Calculated properties

Crystal, Symmetry, Functional, Reflectivity at 450 nm [%], Reflectivity at 550 nm [%], Reflectivity at 633 nm [%], Reflectivity at 650 nm [%]
CaHfNi4Si4, P4/mmm, r²SCAN, 39, 42, 51, 54
tetragonal AlBe2Zr2, "P4/mbm, #127", r²SCAN, 54, 56, 57, 57
V2Co9Pd, P4/mmm, r²SCAN, 63, 64, 66, 66
tetragonal AuPtZr4, "P4/mcc, #124", r²SCAN, 53, 59, 61, 62
hexagonal Al3CoNb3Ge2, "P-62m, #189", r²SCAN, 49, 57, 57, 56
tetragonal ZnCuRh14, "P4/mmm, #123", r²SCAN, 74, 78, 81, 81
triclinic In3Ru2La2, "P-1, #2", r²SCAN, 50, 53, 52, 53
orthorhombic IrMgP, "Pnma, #62", r²SCAN, 39, 39, 46, 48